DFT results

At the r2SCAN+rVV10 level, the tetragonal HfO2(100)/Gd2Sn2O7(110) interface, coincidence cell 2 shows a work of separation (WoS) of 1.91 J/m^2, a shortest interfacial contact distance of 1.96 Å and a potential step due to the interface dipole of 0.190 eV.
At the r2SCAN+rVV10 level, Al(001) on YOF(0001) (rhombohedral oxyfluoride structure) (remark: this method failed a lab check: a work of adhesion's change between two substrates) shows an interfacial cleavage energy of 0.33 J/m^2, a W_ad (capped at 2γ_metal) of 0.33 J/m^2 and a Young–Dupré contact angle of 137 deg.
According to r2SCAN+rVV10, the Ge(111)/SrMg2Sb2(0001) interface has a work of separation (WoS) of 1.08 J/m^2, a shortest interfacial contact distance of 2.68 Å and a potential step due to the interface dipole of 1.08 eV.
At the r2SCAN+rVV10 level, Fm-3m Pt(110) on I-4 Zr3Te(110) shows a work of separation (WoS) of 6.42 J/m^2, a shortest interfacial contact distance of 2.55 Å and a ΔΦ (film relative to the substrate) of 1.87 eV.
According to r2SCAN+rVV10, the AlInN2(110) [wurtzite (10-10)]/Ag2ZnSiO4(010) interface has a work of separation (WoS) of 2.51 J/m^2, a shortest interfacial contact distance of 1.80 Å and a potential step due to the interface dipole of -0.38 eV.
At the r2SCAN+rVV10 level, the KErS2(10-14)/SrCaSn(001) interface shows a work of separation (WoS) of 0.69 J/m^2, a shortest interfacial contact distance of 2.89 Å and a potential step due to the interface dipole of -0.18 eV.
At the r2SCAN+rVV10 level, the Ir2P(110)/cubic ZnS(110) interface (remark: this method failed a lab check: work of separation) shows a work of separation (WoS) of 1.63 J/m^2.
According to r2SCAN+rVV10, CuAu(101) on top of V-terminated cubic perovskite-type SrVO3(001) has an interfacial cleavage energy of 1.17 J/m^2, a W_ad (capped at 2γ_metal) of 1.17 J/m^2, a Young–Dupré contact angle of 100 deg and a separation between the metal and substrate slabs of 2.29 Å.